{"compound": "CaAg6Zn6", "space_group": "Immm", "method": "DFT-r2SCAN", "unscreened Drude plasma energy [eV]": 6.01, "smallest principal value of unscreened ħω_p [eV]": 5.81, "lowest bulk plasmon energy [eV]": 8.02, "localised surface plasmon Q factor (−ε_1/ε_2) for 633 nm light": 1.6, "fraction of incident sunlight absorbed by an opaque specimen [%]": 20, "visible light transmittance of a 10 nm film [%]": 29}